crystal & space group & method & result \\
\hline
matlockite-type SrFBr & P4/nmm & GGA-PBE & cell volume V (Z = 2) 136.4 Å³ \\
cubic ScCo$_{2}$ & Fd$\bar{3}$m & GGA-PBEsol & cell volume V 310.9 Å³; number of formula units Z 8 \\
tetragonal Ag$_{2}$CuSbSe$_{4}$ & I$\bar{4}$2m & PET-MAD-S 1.6 (machine-learned potential) & cell volume V (Z = 2) 412.4 Å³; volume per atom 25.78 Å³ \\
Sm3CuSiS7 & P63 & r2SCAN+rVV10 & cell volume V 496.1 Å³; number of formula units Z 2 \\
NaMgBO3 & C2/c & GGA-PBEsol & cell volume V (Z = 4) 241.4 Å³ \\
fluorite-type AuIn$_{2}$ & - & DFT-LDA & cell volume V (Z = 4) 272.0 Å³; volume per atom 22.67 Å³ \\
tetragonal ScAu$_{2}$O$_{4}$ & I4$_{1}$/a & GGA-PBEsol & cell volume V 326.6 Å³; number of atoms in the cell 28; volume per atom 11.67 Å³ \\
monoclinic ordered Si$_{0.125}$Ge$_{0.875}$ & Cm & r²SCAN & cell volume V 358.6 Å³; number of atoms in the cell 16 \\
orthorhombic Rb$_{2}$KB$_{2}$Ta$_{3}$O$_{12}$ & Amm2 & GGA-PBEsol & cell volume V 532.6 Å³; number of formula units Z 2 \\
Lu4BiSbS4 & P4/mmm & GGA-PBEsol & cell volume V 247.0 Å³; number of formula units Z 1 \\
orthorhombic PtTeSe & Pmn2$_{1}$ & r²SCAN & cell volume V (6 atoms) 140.6 Å³; volume per atom 23.44 Å³ \\
AuAg & P-6m2 & EAM (force field) & cell volume V 33.69 Å³; number of formula units Z 1 \\